Ti2V2Mn2FeCo (P4mm) by DFT (PBEsol) (remark: another spin order may be lower) -> net moment per formula unit 0.61 μB